Calculated properties

Task: estimate the r2SCAN with spin–orbit coupling result for BeLi₆O₄ (space group P6₃mc, no. 186).
Answer: valence spin splitting 0.00 meV and conduction spin splitting 0.00 meV

Q: What does r2SCAN with spin–orbit coupling give for natrolite (Na₂Al₂Si₃O₁₀·2H₂O)?
A: The valence spin splitting is 0.00 meV and the conduction spin splitting is 0.00 meV.

Q: What does r2SCAN with spin–orbit coupling give for Mg3V2O8 (space group Cmce)?
A: The valence spin splitting is 0.00 meV, the valence spin splitting coefficient α is 0.00 eV Å, the conduction spin splitting is 0.00 meV and the conduction spin splitting coefficient α is 0.00 eV Å.

Q: What does r2SCAN with spin–orbit coupling give for Ag₂Br₆MgRb₂ (space group C2/m, no. 12)?
A: The valence spin splitting is 0.00 meV, the valence spin splitting coefficient α is 0.00 eV Å, the conduction spin splitting is 0.00 meV and the conduction spin splitting coefficient α is 0.00 eV Å.

Task: estimate the r2SCAN with spin–orbit coupling result for AgBr₅MgNa₂ (space group Cmc2₁, no. 36).
Answer: valence spin splitting 0.00 meV, valence spin splitting coefficient α 0.12 eV Å and conduction spin splitting 0.00 meV

Q: What does r2SCAN with spin–orbit coupling give for Ge₂Se₅Tl₂ (space group C2/c, no. 15)?
A: The valence spin splitting is 0.00 meV, the valence spin splitting coefficient α is 0.00 eV Å, the conduction spin splitting is 0.00 meV and the conduction spin splitting coefficient α is 0.00 eV Å.

Q: What does r2SCAN with spin–orbit coupling give for AgCl₆InRb₂ double perovskite (space group Fm-3m, no. 225)?
A: The valence spin splitting is 0.00 meV, the valence spin splitting coefficient α is 0.00 eV Å, the conduction spin splitting is 0.00 meV and the conduction spin splitting coefficient α is 0.00 eV Å.

Q: What does r2SCAN with spin–orbit coupling give for Cl₁₈CsLuNb₆ (space group P-31c, no. 163)?
A: The valence spin splitting is 0.00 meV, the valence spin splitting coefficient α is 0.00 eV Å, the conduction spin splitting is 0.00 meV and the conduction spin splitting coefficient α is 0.00 eV Å.

Q: What does r2SCAN with spin–orbit coupling give for C₂₄H₁₄N₂ (space group P2₁, no. 4)?
A: The valence spin splitting is 0.00 meV and the conduction spin splitting is 0.00 meV.

Q: What does r2SCAN with spin–orbit coupling give for CdO₆Pa₂ (space group Immm, no. 71)?
A: The valence spin splitting is 0.00 meV, the valence spin splitting coefficient α is 0.00 eV Å, the conduction spin splitting is 0.00 meV and the conduction spin splitting coefficient α is 0.00 eV Å.

Task: estimate the r2SCAN with spin–orbit coupling result for I₆Sn₂Sr (space group C2/m, no. 12).
Answer: valence spin splitting 0.00 meV, valence spin splitting coefficient α 0.00 eV Å, conduction spin splitting 0.00 meV and conduction spin splitting coefficient α 0.00 eV Å

Task: estimate the r2SCAN with spin–orbit coupling result for CaGa2GeO6 (space group C2/c).
Answer: valence spin splitting 0.00 meV, valence spin splitting coefficient α 0.00 eV Å, conduction spin splitting 0.00 meV and conduction spin splitting coefficient α 0.00 eV Å

Task: estimate the r2SCAN with spin–orbit coupling result for N₂PtSe₂ (space group C2/m, no. 12).
Answer: valence spin splitting 0.00 meV, valence spin splitting coefficient α 0.00 eV Å, conduction spin splitting 0.00 meV and conduction spin splitting coefficient α 0.00 eV Å

Task: estimate the r2SCAN with spin–orbit coupling result for Li2SrI4 (space group C2/m).
Answer: valence spin splitting 0.00 meV, valence spin splitting coefficient α 0.00 eV Å, conduction spin splitting 0.00 meV and conduction spin splitting coefficient α 0.00 eV Å

Q: What does r2SCAN with spin–orbit coupling give for AcBO₅Si (space group P3₁21, no. 152)?
A: The valence spin splitting is 2 meV, the valence spin splitting coefficient α is 0.05 eV Å and the conduction spin splitting is 0.00 meV.

Task: estimate the r2SCAN with spin–orbit coupling result for Cs3Cd2Br2Cl5 (space group I4/mmm).
Answer: valence spin splitting 0.00 meV, valence spin splitting coefficient α 0.00 eV Å, conduction spin splitting 0.00 meV and conduction spin splitting coefficient α 0.00 eV Å

Q: What does r2SCAN with spin–orbit coupling give for C₁₅H₁₄N₂OS₂ (space group P-1, no. 2)?
A: The valence spin splitting is 0.00 meV, the valence spin splitting coefficient α is 0.00 eV Å, the conduction spin splitting is 0.00 meV and the conduction spin splitting coefficient α is 0.00 eV Å.

Q: What does r2SCAN with spin–orbit coupling give for In2GeSe4 (space group C2/m)?
A: The valence spin splitting is 0.00 meV, the valence spin splitting coefficient α is 0.00 eV Å, the conduction spin splitting is 0.00 meV and the conduction spin splitting coefficient α is 0.00 eV Å.

Task: estimate the r2SCAN with spin–orbit coupling result for HfS₆Ti₂ (space group P-31m, no. 162).
Answer: valence spin splitting 0.00 meV, valence spin splitting coefficient α 0.00 eV Å, conduction spin splitting 0.00 meV and conduction spin splitting coefficient α 0.00 eV Å

Q: What does r2SCAN with spin–orbit coupling give for GaLa₂O₇Sb (space group Imma, no. 74)?
A: The valence spin splitting is 0.00 meV, the valence spin splitting coefficient α is 0.00 eV Å, the conduction spin splitting is 0.00 meV and the conduction spin splitting coefficient α is 0.00 eV Å.

Task: estimate the r2SCAN with spin–orbit coupling result for calcium tungstate (space group Cmc2₁, no. 36).
Answer: valence spin splitting 0.00 meV, conduction spin splitting 110 meV and conduction spin splitting coefficient α 0.56 eV Å

Q: What does r2SCAN with spin–orbit coupling give for La2CuP2O (space group C2/m)?
A: The valence spin splitting is 0.00 meV, the valence spin splitting coefficient α is 0.00 eV Å, the conduction spin splitting is 0.00 meV and the conduction spin splitting coefficient α is 0.00 eV Å.

Q: What does r2SCAN with spin–orbit coupling give for vanadium oxytrifluoride (space group Pc, no. 7)?
A: The valence spin splitting is 3 meV and the conduction spin splitting is 5 meV.

Task: estimate the r2SCAN with spin–orbit coupling result for RaSr2Sb2 (space group P-3m1).
Answer: valence spin splitting 0.00 meV, valence spin splitting coefficient α 0.00 eV Å, conduction spin splitting 0.00 meV and conduction spin splitting coefficient α 0.00 eV Å